Simulation summary

r2SCAN+U predicts that SmMnSe2O6Cl (space group P-1) has a CBM effective mass of 3.80 m₀.